Simulation summary

* monoclinic Lu2WO6 (lutetium tungsten oxide) [P2/c]: derived from AMSET without the carriers' screening of phonons (r2SCAN's bands fitted to HSE06's, with spin-orbit coupling), and from the phonons' Boltzmann equation (r2SCAN) n-type zT_max at 900 K with κ_lat extrapolated from 300 K 0.031